First-principles data

Ni₃PtGe₂ (P4mm, #99)
functional: r2SCAN meta-GGA
energy above the ground-state hull: 23 meV/atom
cohesive energy: 4.86 eV per atom
DOS at the Fermi level: 0.21 per eV per atom
band-structure Sommerfeld coefficient γ_band: 3.00 mJ/(mol K²)
D_calc: 11.05 g/cm3
ΔHf (incl. SOC): -0.286 eV per atom

Ni₂IrGe (P4/mmm, #123)
functional: r2SCAN meta-GGA
energy above the ground-state hull: 42 meV/atom
cohesive energy: 5.25 eV per atom
DOS at the Fermi level: 0.42 per eV per atom
band-structure Sommerfeld coefficient γ_band: 3.96 mJ/(mol K²)
D_calc: 12.92 g/cm3
ΔHf (incl. SOC): -0.172 eV per atom

Sc₆IrCu₂ (Immm, #71)
functional: r2SCAN meta-GGA
energy above the ground-state hull: 47 meV/atom
cohesive energy: 4.74 eV per atom
DOS at the Fermi level: 0.78 per eV per atom
band-structure Sommerfeld coefficient γ_band: 16.56 mJ/(mol K²)
D_calc: 5.59 g/cm3
ΔHf (incl. SOC): -0.393 eV per atom

Ca₂Pd₅Zn₁₂ (R3̄m, #166)
functional: r2SCAN meta-GGA
energy above the ground-state hull: 66 meV/atom
cohesive energy: 2.64 eV per atom
DOS at the Fermi level: 0.37 per eV per atom
band-structure Sommerfeld coefficient γ_band: 16.7 mJ/(mol K²)
D_calc: 7.49 g/cm3

MnAsSe4 (C2/m)
functional: r2SCAN+rVV10
energy above the ground-state hull: 46 meV/atom
cohesive energy: 3.24 eV per atom
DOS at the Fermi level: 0.25 per eV per atom
band-structure Sommerfeld coefficient γ_band: 3.48 mJ/(mol K²)
D_calc: 5.55 g/cm3

LiPb2OsO6 (P21/c)
functional: r2SCAN meta-GGA
energy above the ground-state hull: 0.0 meV/atom
cohesive energy: 4.60 eV per atom
DOS at the Fermi level: 0.27 per eV per atom
band-structure Sommerfeld coefficient γ_band: 6.4 mJ/(mol K²)
D_calc: 9.36 g/cm3
ΔHf (incl. SOC): -1.301 eV per atom

LaY₂Rh (Pnma, #62)
functional: r2SCAN meta-GGA
energy above the ground-state hull: 0.0 meV/atom
cohesive energy: 4.91 eV per atom
DOS at the Fermi level: 0.86 per eV per atom
band-structure Sommerfeld coefficient γ_band: 8.12 mJ/(mol K²)
D_calc: 6.05 g/cm3

FeOTe (Pmma, #51)
functional: r2SCAN+rVV10
energy above the ground-state hull: 216 meV/atom
cohesive energy: 4.21 eV per atom
DOS at the Fermi level: 0.56 per eV per atom
band-structure Sommerfeld coefficient γ_band: 3.96 mJ/(mol K²)
D_calc: 6.60 g/cm3
ΔHf (incl. SOC): -0.784 eV per atom

Ce₂YNi₂Si₂ (R3̄m, #166)
functional: r2SCAN meta-GGA
energy above the ground-state hull: 29 meV/atom
cohesive energy: 5.08 eV per atom
DOS at the Fermi level: 0.72 per eV per atom
band-structure Sommerfeld coefficient γ_band: 11.90 mJ/(mol K²)
D_calc: 6.90 g/cm3

Mo₂GaB (P6₃/mmc, #194)
functional: r2SCAN meta-GGA
energy above the ground-state hull: 97 meV/atom
cohesive energy: 5.33 eV per atom
DOS at the Fermi level: 0.48 per eV per atom
band-structure Sommerfeld coefficient γ_band: 4.56 mJ/(mol K²)
D_calc: 8.36 g/cm3

Sc₂Mn₂Zn₁₅ (R3̄m, #166)
functional: r2SCAN meta-GGA
energy above the ground-state hull: 25 meV/atom
cohesive energy: 2.12 eV per atom
DOS at the Fermi level: 0.36 per eV per atom
band-structure Sommerfeld coefficient γ_band: 16.1 mJ/(mol K²)
D_calc: 6.87 g/cm3

La₃MgAg₂ (P4/mmm, #123)
functional: r2SCAN meta-GGA
energy above the ground-state hull: 17 meV/atom
cohesive energy: 3.42 eV per atom
DOS at the Fermi level: 0.81 per eV per atom
band-structure Sommerfeld coefficient γ_band: 11.40 mJ/(mol K²)
D_calc: 6.27 g/cm3